First-principles data

## BaCuMg [#187]
DFT (PBEsol) results
direction-averaged ρλ: 16.59 10⁻¹⁶ Ω m²
ρλ perpendicular to the c-axis: 14.93 10⁻¹⁶ Ω m²
c-axis resistivity scaling figure of merit (ρ<sub>0λ</sub>): 21.32 10⁻¹⁶ Ω m²
Poisson's ratio (Hill): 0.420

## AlMgPt<sub>2</sub> [#123]
DFT (PBEsol) results
direction-averaged ρλ: 13.27 10⁻¹⁶ Ω m²
ρλ perpendicular to the c-axis: 14.78 10⁻¹⁶ Ω m²
c-axis resistivity scaling figure of merit (ρ<sub>0λ</sub>): 11.02 10⁻¹⁶ Ω m²
Poisson's ratio (Hill): 0.310
longitudinal wave speed c<sub>L</sub> in a polycrystal: 4.509 km/s
aggregate shear-wave velocity V<sub>S</sub>: 2.365 km/s